Calculated properties

crystal & symmetry & case & theory & remark & result \\
\hline
Sn5S6 & C2/m & - & r2SCAN+rVV10 & - & maximum phonon wavenumber 229 cm⁻¹; phonon band centre 129 cm⁻¹; Debye temperature ΘD based on the mean phonon frequency ⟨ω⟩ 247 K; widest gap in the phonon density of states 0 cm⁻¹; zero-point vibrational energy (ZPVE) 23.9 meV atom⁻¹; specific heat at constant volume at 298 K 0.336 kJ/(kg K) \\
LaGeSi & #119 & - & r²SCAN & - & energy width ΔE of the hyperbolic window 0.00 eV; average interband ε₂ between 800 and 2500 nm 41 \\
ScAuBaS3 & #11 & - & r²SCAN & - & elastic constant C46 1.5 GPa \\
AlCo2Sc & #225 & in the unit cell of ScCo2Sn & HSE & - & theoretical E_gap 0.0 eV \\
pyrochlore Zr2Y2O7 & - & holes & HSE06 with spin–orbit coupling & - & thermoelectric power (TEP) at 900 K with doping of 1e+18 per cubic centimetre 828 μV/K; thermoelectric power (TEP) at 900 K with doping of 1e+19 per cubic centimetre 630 μV/K; thermoelectric power (TEP) at 900 K with doping of 1e+20 per cubic centimetre 431 μV/K; thermoelectric power (TEP) at 900 K with doping of 1e+21 per cubic centimetre 232 μV/K \\
ZnNi4Ca2Ge3 & #115 & - & r²SCAN & - & Vzz at the Ca nucleus 0.57 ×10²¹ V/m²; Ca quadrupolar asymmetry parameter ηQ 0.20; Ca NQCC (absolute value) 0.558 MHz; frequency of the uppermost Ca NQR line 0.119 MHz; Vzz at the Zn nucleus 2.24 ×10²¹ V/m²; Zn quadrupolar asymmetry parameter ηQ 0.00 \\
Gd5Si4 & #62 & - & r²SCAN & - & g(EF) 0.35 per eV per atom \\
TiCu2O3 & #12 & - & r²SCAN & - & crystal density 4.38 g cm⁻³; formation energy with respect to competing phases 83 meV atom⁻¹; E_coh 5.34 eV per atom \\
Ca8BaAs6 & #148 & - & GGA-PBEsol & - & average volume per atom 29 Å³/atom \\
BiY3O7 & #2 & Mg atom occupying an Y lattice site (MgY), Wyckoff position 2i (0.46, 0.99, 0.25), chemical potentials set by the decomposition products & r2SCAN with HSE06 band edges & - & formation energy (EF = Eg/2) 1.35 eV \\
Al5In2As4P3 & #160 & (0001) in-plane biaxial strain of +1% & GGA-PBEsol & doubtful & static dielectric constant 12 \\
SnCoMgLa2 & #123 & - & r²SCAN & - & average interband ε₂ between 800 and 2500 nm 41 \\
InNbRb4P4 & #23 & temperature: 900, bands: hse06, carriers: holes, doping: 19 & AMSET without the carriers' screening of phonons (r2SCAN's bands fitted to HSE06's, with spin-orbit coupling) & - & μp at 900 K from AMSET 1 cm² V⁻¹ s⁻¹; second-best-axis μp at 900 K computed with AMSET 1 cm² V⁻¹ s⁻¹; ratio of POP to total scattering rate for holes in the pristine crystal at T = 900 K 95 %; hole POP scattering rate at 900 K (undoped crystal) 861.0 per ps; hole drift mobility μ computed using AMSET at a carrier density of 10¹⁹ cm⁻³ and 900 K 1 cm² V⁻¹ s⁻¹; σ (p = 10¹⁹ cm⁻³, 900 K, AMSET) 2 S/cm \\
AlGa2La2 & #12 & - & r²SCAN & - & Vzz at the Al nucleus 0.55 ×10²¹ V/m²; Al quadrupolar asymmetry parameter ηQ 0.76; Al NQCC (absolute value) 1.95 MHz; frequency of the uppermost Al NQR line 0.536 MHz \\
LiRbF3 & #14 & - & r²SCAN & - & average volume per atom 15 Å³/atom \\
W2FeLi4SbO12 & #1 & - & r2SCAN+U & - & magnitude of the spin contribution to the iron magnetic moment in the presence of SOC 3.95 Bohr magnetons \\
InMg2SbTe2 & #160 & (11-20)-oriented surface & r2SCAN+rVV10 & - & surface ionization potential 5.2 eV \\
TiSrCsF6 & #74 & - & r2SCAN+U & - & electron effective mass along the a axis 3.4 m₀ \\
ErCuIn & P-62m & - & r²SCAN & - & occupation n_5p per In atom 2.5; normalized first moment of the occupied In 5p projected density of states about EF -2.59 eV \\
K4HgPu3O12 & Im-3m & - & r²SCAN & - & local magnetic moment on Hg -0.04 Bohr magnetons; local magnetic moment on Pu 1.96 Bohr magnetons \\
TbSb3S6 & #11 & - & HSE & 4f levels left out & theoretical min. direct gap 1.53 eV \\
BaGeO2 & #57 & - & r²SCAN & - & average volume per atom 19 Å³/atom \\
NpY2K2S6 & #12 & - & r2SCAN+rVV10 & - & Vzz at the K nucleus -1.58 ×10²¹ V/m²; K quadrupolar asymmetry parameter ηQ 0.07; K NQCC (absolute value) 2.30 MHz; frequency of the uppermost K NQR line 1.15 MHz; Vzz at the Y nucleus 2.48 ×10²¹ V/m²; Y quadrupolar asymmetry parameter ηQ 0.18 \\
ZrCrMn & Pm & (010) surface & r²SCAN & - & surface energy 1.9 J/m2 \\
BeCo2Ti & #123 & - & r2SCAN+DMFT at 600 K with a fixed double counting, paramagnetic & - & gap in the paramagnetic DMFT spectral function 0.0 eV; m*/m_band (DMFT) 1.39; linear specific-heat coefficient γ (DMFT, per f.u.) 4.5 mJ/(mol K²); largest instantaneous local magnetic moment along one axis from DMFT 1.58 Bohr magnetons; largest long-time local moment (z component, paramagnetic DMFT) 0.11 Bohr magnetons \\
B2NP & #160 & - & SevenNet-l3i5 (machine-learned potential) & doubtful: it relaxed to a cell whose proportions differ from the given one's by over 8% & C44 141.5 GPa; Poisson's ratio (Voigt–Reuss–Hill average) 0.271; empirical Vickers hardness estimate 22.34 GPa; longitudinal sound velocity vl (polycrystalline) 11.73 km/s; transverse elastic wave velocity in the polycrystal 6.579 km/s; Debye characteristic temperature from elastic data 1086 K \\
Ti3Ta on amorphous ZrO2 & - & - & r2SCAN with HSE06 band edges & a learned potential made the glass; doubtful & p-type SBH 4.14 eV \\
Al2SiTe & #122 & electrons & HSE06 with spin–orbit coupling & - & thermoelectric power (TEP) at 900 K with doping of 1e+18 per cubic centimetre -637 μV/K; thermoelectric power (TEP) at 900 K with doping of 1e+19 per cubic centimetre -440 μV/K; thermoelectric power (TEP) at 900 K with doping of 1e+20 per cubic centimetre -248 μV/K; thermoelectric power (TEP) at 900 K with doping of 1e+21 per cubic centimetre -99 μV/K \\
Sn6Rh2Ni & #14 & - & r²SCAN & - & distance between the nearest nickel and tin atoms 2.53 Å; distance between the nearest rhodium and tin atoms 2.64 Å \\
Ta6BaO16 & #38 & - & r²SCAN & - & electron effective mass along the a axis 0.37 m₀; effective electron mass in the b direction 0.91 m₀; electron effective mass along c 3.5 m₀ \\
tetragonal InPS4(100)/monoclinic Te2O5(001) & - & - & r2SCAN+rVV10 & - & work of separation per unit area 0.694 J/m2; minimum distance across the interface d_min 2.04 Å; interfacial dipole shift 0.632 eV \\
Ga2SbS4 & #87 & (001) in-plane biaxial strain of +1.6% & GGA-PBEsol & doubtful: a missing or small moment may come from starting with too little spin, or none & D(E) averaged from about 0.2 eV below to about 0.2 eV above EF 0.614 states/eV per atom \\